RuBi4Br2 [C2/m]; r²SCAN+rVV10 (remark: without LO-TO splitting); highest Γ-point phonon frequency: 278 1/cm
Ti₅Al₂C₃ MAX phase; r²SCAN (remark: without LO-TO splitting); highest Γ-point phonon frequency: 673 1/cm